Simulation summary

1. Cs3AlO3 [P21/c], (010) surface, ending in Cs over Cs and O, from the bulk band edges: DFT-r2SCAN E$_{vac}$ − E$_{CBM}$ -0.61 eV
2. Ca$_6$HfO$_8$ (calcium hafnium oxide) [Fm$\bar{3}$m], (210) surface plane, O-terminated, with 2 Ca (out of Ca$_2$HfO$_2$) and O beneath, from the bulk band edges: DFT-r2SCAN E$_{vac}$ − E$_{CBM}$ 0.08 eV
3. (100) double perovskite Ba$_2$CaTeO$_6$ surface, CaTeO$_4$-terminated, with O beneath, from the bulk band edges: DFT-HSE06 E$_{vac}$ − E$_{CBM}$ 1.09 eV
4. Ba$_4$RhO$_6$ (barium rhodium oxide) [R$\bar{3}$c], (10$\bar{1}$1) surface plane, Ba-terminated, with 2 O beneath, from the bulk band edges: DFT-r2SCAN E$_{vac}$ − E$_{CBM}$ 2.90 eV
5. (20$\bar{1}$) ordered Cu$_2$Hg$_{0.6}$Zn$_{0.4}$SnS$_4$ surface [C2], Cu-terminated, with S, Sn and CuS$_2$ beneath, from the bulk band edges: DFT-HSE06 E$_{vac}$ − E$_{CBM}$ 4.81 eV
6. CdSn$_4$Se$_5$ (cadmium tin selenide) [I4/m], (100) surface plane, film thickness 18.6 Å: DFT-HSE06 E$_{vac}$ − E$_{CBM}$ 3.54 eV
7. Y$_3$ZrO$_6$ (yttrium zirconium oxide) [R$\bar{3}$], (21$\bar{3}$1) surface plane, O-terminated, with Zr beneath, from the bulk band edges: DFT-HSE06 E$_{vac}$ − E$_{CBM}$ 2.45 eV
8. MnCaCl6, neutral Cl vacancy in a sheet, 32-atom host supercell: DFT-HSE06 E$_{vac}$ − E$_{CBM}$ 6.18 eV